Computed values

Q: What does DFT-PBEsol give for PdIn2F5 in P4/mmm (+2% biaxial strain in the (001) plane)?
A: The volume is 18.9 Å³ per atom.

Q: What does r2SCAN with HSE06 band edges give for a Sn(Zn) center in SnZn₂SiP₄ in I4̄, #82 (2a position with (x, y, z) = (0, 0, 0))?
A: The zero-phonon energy for hole capture at a centre of charge +1 is 1.45 eV, the lattice reorganization energy λ (h⁺ capture, initial q = +1) is 0.24 eV, the average phonon energy ⟨ħω⟩ for hole trapping at a defect of charge +1 is 34 meV, the Huang–Rhys factor (lower bound) for hole capture in the +1 charge state is 7.0, the classical barrier for nonradiative hole capture in charge state +1 is 1.52 eV and the luminescence band maximum for radiative capture of a hole by the defect with charge +1 is 1.21 eV.

Task: estimate the r2SCAN+rVV10 result for Cu₂Tl₂RbBr₇ in R32, #155.
Answer: magnetic moment at the Cu site 0.46 Bohr magnetons

Task: estimate the DFT-r2SCAN result for ZnAu₂O₄ in Fd3̄m, #227.
Answer: density ρ 9.587 g/cm3, average nearest-neighbor distance ⟨dNN⟩ 2.068 Å and a 8.984 Å

Q: What does DFT-r2SCAN give for Zr2MnOs3 in R-3m?
A: The volume-normalised absorption cross-section of a small spherical particle in water over 400–700 nm is 11 μm²/μm³ and the volume-normalised absorption cross-section of a small spherical particle in water over 700–1350 nm is 3.3 μm²/μm³.

Task: estimate the r2SCAN+rVV10 result for Cmc21 Al4CO4(010) on I41/amd HfSiO4(110).
Answer: interfacial work of separation 1.26 J m-2, shortest interfacial contact distance 1.86 Å and interface dipole Δ -0.778 eV

Q: What does DFT-r2SCAN give for MoHf₂B₂ in P4/mbm, #127?
A: The number of 5d electrons per hafnium atom in filled states is 2.9, the mean energy of the filled hafnium 5d states measured from the Fermi level is -2.27 eV, the number of 4d electrons per molybdenum atom in filled states is 5.2, the mean energy of the filled molybdenum 4d states measured from the Fermi level is -1.65 eV, the number of 2p electrons per boron atom in filled states is 2.6 and the mean energy of the filled boron 2p states measured from the Fermi level is -2.72 eV.

Task: estimate the r2SCAN+rVV10 result for C₆H₈AgBrN₂ in P2₁/c, #14.
Answer: elastic constant C46 -0.1 GPa

Task: estimate the r2SCAN+rVV10 result for PuSrLiBr₆ in P3̄1c, #163.
Answer: net magnetization 0.56 μ_B/atom

Task: estimate the DFT-r2SCAN result for the GaNi₂Ti₂Sb (112) surface in I4̄2d, #122 (outermost layer Ti, subsurface Ti and 2 Ni and, on the other side, outermost layer GaSb, subsurface 2 Ni).
Answer: average surface energy 1.83 J m-2 and tensile surface stress averaged over both faces and all in-plane directions 0.5 N/m

Q: What does r2SCAN with HSE06 band edges give for an Al(Hf) center in Hf₃Y₄O₁₂ in P1̄, #2 (crystallographic site 2i, (x, y, z) = (0.49, 0.99, 0.75)) (remark: further charges may be stable)?
A: The no-phonon line energy for electron trapping by the defect in charge state 0 is 4.78 eV, the lattice reorganization energy λ (e⁻ capture, initial q = 0) is 1.51 eV, the average phonon energy for electron capture in charge state 0 is 60 meV, the lower bound on the electron–phonon coupling strength (Huang–Rhys S) for electron capture at defect charge 0 is 25.0, the classical electron capture barrier ΔEb (initial charge 0) is 1.77 eV and the Eem (radiative e⁻ capture, initial charge 0) is 3.27 eV.

Q: What does r2SCAN+U give for SnNiF₄ in C2/c, #15?
A: The magnitude of the spin contribution to the nickel magnetic moment in the presence of SOC is 1.74 Bohr magnetons.

Q: What does DFT-r2SCAN give for Re₂NiO₈ in C2/m, #12?
A: The mean atomic spin moment of nickel including its induced spin density is 1.99 Bohr magnetons.

Q: What does DFT-r2SCAN give for LaIrSi3 in I4mm?
A: The ε″ (interband, 3 eV) is 17 and the ε″ (interband, 5 eV) is 11.

Task: estimate the DFT-r2SCAN result for IrPdAl2 in Fm-3m.
Answer: real part ε1 of the complex permittivity for 633 nm light -7.1 and Im(ε) at 633 nm 7.0

Q: What does DFT-r2SCAN give for Li₂KPS₄ in I4̄2m, #121?
A: The band-gap shift per unit pressure is -60.5 meV/GPa, the theoretical ∂Eg/∂(ln V) is 1.84 eV, the theoretical direct-gap volume deformation potential aV is 2.17 eV and the bulk modulus is 30.5 GPa.

Task: estimate the DFT-r2SCAN result for Sr2AuSn in P4/mmm.
Answer: formation enthalpy -0.72 eV per atom

Q: What does DFT-r2SCAN give for Zr2Co in I4/mcm?
A: The Zr-projected ⟨ωph⟩ is 138 1/cm and the Co-projected ⟨ωph⟩ is 158 1/cm.

Q: What does DFT-r2SCAN give for NiSn in P63/mmc?
A: The Bader volume averaged over Ni sites is 14.1 Å³ and the Bader volume averaged over Sn sites is 19.9 Å³.

Task: estimate the r2SCAN+rVV10 with HSE06 band edges result for a Br(S) center in DyCsS₄ in P4/nbm, #125.
Answer: no-phonon line energy for electron trapping by the defect in charge state 0 1.25 eV, lattice reorganization energy λ (e⁻ capture, initial q = 0) 0.40 eV, average phonon energy for electron capture in charge state 0 29 meV, lower bound on the electron–phonon coupling strength (Huang–Rhys S) for electron capture at defect charge 0 13.7, classical electron capture barrier ΔEb (initial charge 0) 0.45 eV and Eem (radiative e⁻ capture, initial charge 0) 0.85 eV

Task: estimate the DFT-r2SCAN result for PdBa₂Si in Amm2, #38.
Answer: ε″ (interband, 0.5 eV) 23, ε″ (interband, 0.75 eV) 20, ε″ (interband, 1 eV) 17, ε″ (interband, 1.25 eV) 13, ε″ (interband, 1.5 eV) 12 and ε″ (interband, 2 eV) 13

Q: What does DFT-r2SCAN give for Cu₄SrSi₂ in I4/mcm, #140?
A: The ε″ (interband, 3 eV) is 15 and the ε″ (interband, 5 eV) is 6.2.

Q: What does r2SCAN+rVV10 give for BaPdZrTe3 in P21/m?
A: The product of resistivity and electron mean free path along the least favourable axis is 367 ×10⁻¹⁶ Ω m².

Task: estimate the DFT-r2SCAN result for Y3Cu2Sn4 in C2/m.
Answer: Fermi-level DOS including spin-orbit effects 0.28 per eV per atom

Task: estimate the DFT-r2SCAN result for SrFeCoSi2 in I-4m2.
Answer: d(log moment)/d(log volume) 2.91 and bulk modulus 60.7 GPa

Task: estimate the DFT-r2SCAN result for NiAs-type MgTe (+1% [112̄0] uniaxial strain).
Answer: direction-averaged hole mass mh (harmonic mean) 0.342 m_0, E_strain 0.526 meV atom⁻¹ and uniaxial tensile stress (negative in compression) 0.644 GPa

Task: estimate the DFT-PBEsol result for ZnMg₂P₂ in P3m1, #156 (remark: doubtful: two programs disagree under PBEsol).
Answer: mean κ_lat (T = 300 K) 2.123 W/(m·K) and phonon thermal conductivity along the c-axis at 300 K 1.456 W/(m·K)

Q: What does r2SCAN+rVV10 give for V₃Te₄Se₂ in C2/m, #12?
A: The product of resistivity and electron mean free path along the least favourable axis is 111 ×10⁻¹⁶ Ω m² and the spin polarisation of the current is -26 %.

Task: estimate the r2SCAN+rVV10 result for C₁₆H₁₄CoN₄O₂S₂ in P1̄, #2.
Answer: modulus of rigidity (G) 5.7 GPa, E-modulus 15.0 GPa, Poisson ratio 0.32, density ρ 1.66 g/cm3, bulk modulus 11.5 GPa and universal elastic anisotropy index 4.9

Task: estimate the MS-B86bl result for Rh₇Ti in Fm3̄m, #225.
Answer: formation enthalpy -0.36 eV per atom

Q: What does r2SCAN+U shifted to the HSE06 gap give for Ca5VO6 in C2/m?
A: The long-wavelength index of refraction is 1.92, the high-frequency relative permittivity is 3.70, the RI at 589 nm is 1.97, the zero-frequency electronic birefringence Δn(0) is 0.004, the 589 nm birefringence is 0.005 and the Abbe number is 25.

Task: estimate the r2SCAN with HSE06 band edges result for a Vac(Zn) center in orthorhombic ZnGeN₂ in Pna2₁, #33 (equilibrated with the crystal's decomposition phases).
Answer: E_form at the VBM (q = +2) 4.38 eV, E_form at the VBM (q = -1) 6.52 eV and E_form at the VBM (q = -2) 7.98 eV